Simulation summary

RbGeCl$_3$ in R3c, #161
functional: r2SCAN+rVV10
volume of the unit cell (hexagonal axes): 887.1 Å³
number of formula units Z: 6